DFT results

| Formula | Space group | System | Theory | Result |
|---|---|---|---|---|
| scheelite-type sodium neodymium tungstate | I-4 | - | r2SCAN | incompressibility 78 GPa |
| indium aluminum phosphide InAlP2 | I-42d | temperature: 300, bands: hse06, carriers: holes, doping: 19 | phonons at Γ and the response to a field (r²SCAN+rVV10) | static dielectric constant ε_s (AMSET input) 10.9; effective polar optical phonon energy 45 meV |
| Be2Si2As3P | C2 | As vacancy defect, direct coordinates 0.25 0.26 0.77, Wyckoff symbol 4c | r²SCAN with HSE06 band edges | unpaired-spin count for q = +1 0.00; unpaired-spin count for q = 0 1; unpaired-spin count for q = -1 0.00 |
| cesium rubidium holmium chloride Cs2RbHoCl6 | P2_1/c | - | r²SCAN+rVV10 | hole effective mass along b 10 m_0; hole effective mass at 2° from the a axis 21 m_0 |
| IrSbTe | P2_13 | - | SCAN | net spin moment 0.0 μB/atom |
| Fe2Pt3Al | Cmmm | spins ferromagnetic | r2SCAN | DOS within ~0.4 eV of E_F 0.518 states/eV per atom; spin polarisation in the vicinity of the Fermi level -53.54 %; max. atomic spin moment m_s 3.233 μB |
| Ba2Ca(PO4)2 | C2/m | mobile electrons | HSE06 with spin–orbit coupling | Seebeck coefficient at 600 K and a carrier concentration of 1e+18 cm⁻³ -533 μV K⁻¹; Seebeck coefficient at 600 K and a carrier concentration of 1e+19 cm⁻³ -336 μV K⁻¹; Seebeck coefficient at 600 K and a carrier concentration of 1e+20 cm⁻³ -155 μV K⁻¹; Seebeck coefficient at 600 K and a carrier concentration of 1e+21 cm⁻³ -45 μV K⁻¹ |
| LaPtIn2 intermetallic | Cmcm | - | r2SCAN | interband ε_2 at 3 eV 11; interband ε_2 at 5 eV 7.6 |